Simulation summary

When PbFe2HfO6 in R3 is calculated with DFT-PBE, the cell volume (hexagonal axes) is 368.1 Å³ and the number of atoms in the cell is 30.
When MoP in P-6m2 is calculated with OFR2, the cell volume is 28.66 Å³ and the number of formula units Z is 1.
We ran PET-OMat-S (machine-learned potential) on tetragonal Zn2Co3Ta in P4/mmm and found that its cell volume is 76.58 Å³ and its number of formula units Z is 1.
We ran DFT-r2SCAN on orthorhombic ZnPtLa in Pnma and found that its cell volume is 257.3 Å³ and its number of atoms in the cell is 12.
We ran LAK on AlGa2B3N6 in P31m and found that its cell volume is 104.0 Å³ and its number of atoms in the cell is 12.
We ran LC-ωPBE on Sr2ScSbO6 in R-3 and found that its cell volume (hexagonal axes) is 386.5 Å³, its number of atoms in the cell is 30 and its volume per atom is 12.88 Å³.
When triclinic RhClF8 in P-1 is calculated with r2SCAN+rVV10, the cell volume is 267.2 Å³, the number of atoms in the cell is 20 and the volume per atom is 13.36 Å³.
We ran rev-vdW-DF2 on hexagonal Pd2Ge3 in P6_3/mmc and found that its cell volume is 184.8 Å³ and its number of formula units Z is 2.